r²SCAN+rVV10 with HSE06 band edges gives S vacancy in Sr3TeS2 (Immm) (remark: further charges may be stable) an emission width at 300 K (electron capture at charge +2) of 0.39 eV.
r²SCAN with HSE06 band edges gives Ti_{Ta} in BaTaF7 (Pa-3) (remark: further charges may be stable) an emission width at 300 K (electron capture at charge 0) of 0.97 eV.
r²SCAN with HSE06 band edges predicts that Sc_{Zr} in NZP-type RbZr2(PO4)3 (remark: further charges may be stable) has an emission width at 300 K (electron capture at charge 0) of 0.87 eV.
r²SCAN with HSE06 band edges predicts that N_{O} in monoclinic AlNbO4 (crystallographic site 4i, (x, y, z) = (0.27, 0, 0.17)) has an emission width at 300 K (electron capture at charge 0) of 0.75 eV.
r²SCAN+rVV10 with HSE06 band edges predicts that F_{S} in SiSeS (P2_1/c) has an emission width at 300 K (electron capture at charge +1) of 0.63 eV.
r²SCAN with HSE06 band edges predicts that Zr on La's site in LaSeF (P63/mmc) (remark: further charges may be stable) has an emission width at 300 K (hole capture at charge 0) of 0.43 eV.
r²SCAN with HSE06 band edges gives C_{O} in KBePO4 (Pna2_1) (on the 4a site, fractional coordinates 0.01, 0.59, 0.01) an emission width at 300 K (hole capture at charge 0) of 0.88 eV.
r²SCAN+rVV10 with HSE06 band edges gives V_{Mg} in MgInAlTe4 (I-4) (remark: further charges may be stable) an emission width at 300 K (electron capture at charge -1) of 0.31 eV.
r²SCAN+rVV10 with HSE06 band edges predicts that Br_{Se} in SiSe2 (P2_1/c) (Wyck. 4e, frac. coords [0.49, 0.19, 0.73]) has an emission width at 300 K (hole capture at charge 0) of 0.52 eV.
r²SCAN+rVV10 with HSE06 band edges gives O vacancy in anti-Ruddlesden-Popper Ca4Sb2O (I4/mmm) (remark: further charges may be stable) an emission width at 300 K (hole capture at charge 0) of 0.29 eV.
r²SCAN with HSE06 band edges gives N_{O} in SrO2 (C2/c) an emission width at 300 K (hole capture at charge -1) of 0.80 eV.
r²SCAN with HSE06 band edges predicts that F_{O} in SrSeO3 (P2_1/m) (Wyck. 2e, frac. coords [0.83, 0.25, 0.89]) has an emission width at 300 K (hole capture at charge 0) of 0.77 eV.
r²SCAN with HSE06 band edges gives N on O's site in Lu3Ga5O12 (Ia-3d) an emission width at 300 K (electron capture at charge 0) of 0.67 eV.
r²SCAN with HSE06 band edges predicts that P_{In} in chalcopyrite InGaP2 has an emission width at 300 K (hole capture at charge 0) of 0.29 eV.
r²SCAN with HSE06 band edges gives Cl_{O} in fergusonite LuNbO4 (C2/c) (at (0.17, 0.29, 0.66), Wyckoff 8f) (remark: further charges may be stable) an emission width at 300 K (hole capture at charge 0) of 0.62 eV.
r²SCAN with HSE06 band edges predicts that V_{O} in SrTe3O8 (P4_2/m) (8k site at (0.19, 0.59, 0.19)) (remark: further charges may be stable) has an emission width at 300 K (electron capture at charge +2) of 0.66 eV.